Calculated properties

Task: estimate the PET-MAD-S 1.6 (machine-learned potential) result for InScN<sub>2</sub> in No. 156.
Answer: cell volume V 59.86 Å³ and number of formula units Z 1